Simulation summary

Task: estimate the HSEsol result for NaCl-type IRb.
Answer: Debye characteristic temperature 112 K
Experimentally, it has a Debye temperature of 115 K (NaCl type).

Task: estimate the DFT (r2SCAN) result for Y2SiCrO8 (I-4) (at 4 GPa).
Answer: dilatation ΔV/V -2.297 %

Task: estimate the r2SCAN+rVV10 result for Ca4PBr5 (C2/m).
Answer: C44 18.5 GPa, C55 10.0 GPa, C66 15.6 GPa, C15 2.5 GPa, C25 -2.0 GPa and C35 -5.3 GPa

Task: estimate the hybrid DFT (HSE06) result for a random solid solution of Al₀.₀₆₂Sc₁.₉₃₈Te₃ (Fddd, no. 70).
Answer: calculated fundamental gap including spin–orbit effects 0.32 eV, calculated bandgap bowing coefficient b -0.89 eV and Eg bowing b including spin-orbit effects -0.65 eV

Task: estimate the DFT (r2SCAN) result for MoFeSb (F-43m).
Answer: magnitude of the Mo spin magnetic moment with spin-orbit coupling 0.66 μ_B and total spin magnetic moment with spin-orbit coupling 0.93 μB per formula unit

Task: estimate the DFT (r2SCAN) result for zincblende MgTe (remark: without LO-TO splitting).
Answer: highest Γ-point phonon frequency 238 1/cm
In the lab, MgTe (phase not stated) shows a zone-centre TO phonon of 235 cm⁻¹ (300 K, Raman spectroscopy).

Q: What does PET-OMat-S (machine-learned potential) give for MnPtCo3Ni3 (Amm2) (remark: without LO-TO splitting)?
A: The highest Γ-point phonon frequency is 259 1/cm.

Q: What does DFT (PBEsol) give for neutral Vac_Zn (site 1 of 2) in CdO₃Zn₂ (P2₁, no. 4) (24-atom host supercell, chemical potentials taken from the elemental phases)?
A: The energy of formation is 5.5 eV.

Q: What does DFT (r2SCAN) give for B₂Ni₄Ta (Cmmm, no. 65)?
A: The optical reflectivity R at 450 nm is 56 %, the optical reflectivity R at 550 nm is 62 %, the optical reflectivity R at 633 nm is 64 % and the optical reflectivity R at 650 nm is 64 %.

Q: What does evGW0@r2SCAN give for GeLiNaO₆Te (R3, no. 146) ((0001) biaxial strain, ε = -1%)?
A: The calculated bandgap is 6.8 eV.

Task: estimate the DFT (r2SCAN) result for NbAgGa2 (P4/mmm).
Answer: C11 213 GPa, C12 104 GPa, C13 99.5 GPa, C33 214 GPa, C44 59.1 GPa and C66 92.9 GPa

Task: estimate the DFT (r2SCAN) result for SrNi2GeAs (I4mm).
Answer: optical reflectivity R at 450 nm 37 %, optical reflectivity R at 550 nm 49 %, optical reflectivity R at 633 nm 50 % and optical reflectivity R at 650 nm 49 %